[r2SCAN with HSE06 band edges] NH4ScAs2O7 [P2_1/c], F replacing O (FO), Wyckoff position 4e at (0.15, 0.6, 0.02) (remark: The perfect crystal gains by a distortion that a defect or a carrier set off in another calculation, so it is probably unstable at 0 K, and these numbers are for the undistorted form): ZPL energy for electron capture by the 0 charge state = 3.28 eV, lattice reorganization energy λ (e⁻ capture, initial q = 0) = 1.77 eV, average vibrational quantum for electron capture by a centre of charge 0 = 72 meV, lower bound on the Huang–Rhys factor S for electron capture in charge state 0 = 24.6, configuration-coordinate crossing-point barrier for electron capture by the 0 charge state = 0.32 eV, peak photon energy emitted if electron capture by the 0 charge state is radiative = 1.51 eV
[r2SCAN with HSE06 band edges] rubidium dihydrogen phosphite [P2_1/c], Ba replacing Rb (BaRb), Wyckoff position 4e at (0.05, 0.02, 0.23): ZPL position for hole capture by a center of charge 0 = 5.27 eV, Franck–Condon shift for hole capture at charge 0 = 3.79 eV, ⟨ħω⟩ (h⁺ capture, initial q = 0) = 89 meV, classical hole capture barrier from the configuration coordinate diagram (initial charge 0) = 0.14 eV, photoluminescence peak energy for radiative recombination of a valence-band hole with the defect in charge state 0 = 1.48 eV, spectral width of the emission at room temperature (h⁺ capture, initial q = 0) = 1.41 eV
[r2SCAN+rVV10 with HSE06 band edges] CuBiO2 [P2_1/m], Cl replacing O (ClO), Wyckoff position 2e at (0.8, 0.25, 0.92): ZPL position for hole capture by a center of charge -1 = 1.19 eV, Franck–Condon shift for hole capture at charge -1 = 0.50 eV, ⟨ħω⟩ (h⁺ capture, initial q = -1) = 21 meV, lower limit on the Huang–Rhys factor for hole capture by a center of charge -1 = 24.1, classical hole capture barrier from the configuration coordinate diagram (initial charge -1) = 0.24 eV, photoluminescence peak energy for radiative recombination of a valence-band hole with the defect in charge state -1 = 0.69 eV
[r2SCAN with HSE06 band edges] ThRb2F6 [P-62m], antisite Th on the Rb sublattice (ThRb): ZPL position for hole capture by a center of charge +2 = 7.23 eV, Franck–Condon shift for hole capture at charge +2 = 0.83 eV, ⟨ħω⟩ (h⁺ capture, initial q = +2) = 48 meV, lower limit on the Huang–Rhys factor for hole capture by a center of charge +2 = 17.1, classical hole capture barrier from the configuration coordinate diagram (initial charge +2) = 12.39 eV, photoluminescence peak energy for radiative recombination of a valence-band hole with the defect in charge state +2 = 6.40 eV
[HSE06] rhombohedral YOF [R-3m], O vacancy (remark: further charges may be stable): ZPL position for hole capture by a center of charge +1 = 4.58 eV, Franck–Condon shift for hole capture at charge +1 = 1.83 eV, ⟨ħω⟩ (h⁺ capture, initial q = +1) = 41 meV, lower limit on the Huang–Rhys factor for hole capture by a center of charge +1 = 44.7, classical hole capture barrier from the configuration coordinate diagram (initial charge +1) = 1.04 eV, photoluminescence peak energy for radiative recombination of a valence-band hole with the defect in charge state +1 = 2.75 eV
[r2SCAN+rVV10 with HSE06 band edges] ordered W0.875Mo0.125Se2 [P-6m2], Se self-interstitial (Se_i) (remark: further charges may be stable): ZPL position for hole capture by a center of charge -2 = 1.15 eV, Franck–Condon shift for hole capture at charge -2 = 0.13 eV, ⟨ħω⟩ (h⁺ capture, initial q = -2) = 14 meV, classical hole capture barrier from the configuration coordinate diagram (initial charge -2) = 1.95 eV, photoluminescence peak energy for radiative recombination of a valence-band hole with the defect in charge state -2 = 1.02 eV, spectral width of the emission at room temperature (h⁺ capture, initial q = -2) = 0.20 eV
[r2SCAN with HSE06 band edges] ordered Hf0.25Zr0.75O2 [I-42m], Hf self-interstitial (Hf_i) (remark: further charges may be stable): ZPL position for hole capture by a center of charge +3 = 3.86 eV, ⟨ħω⟩ (h⁺ capture, initial q = +3) = 63 meV
[r2SCAN+rVV10 with HSE06 band edges] GeAsS [Pnna], F replacing S (FS) (remark: further charges may be stable): ZPL position for hole capture by a center of charge -1 = 1.34 eV, Franck–Condon shift for hole capture at charge -1 = 0.66 eV, ⟨ħω⟩ (h⁺ capture, initial q = -1) = 11 meV, lower limit on the Huang–Rhys factor for hole capture by a center of charge -1 = 58.3, classical hole capture barrier from the configuration coordinate diagram (initial charge -1) = 0.17 eV, photoluminescence peak energy for radiative recombination of a valence-band hole with the defect in charge state -1 = 0.68 eV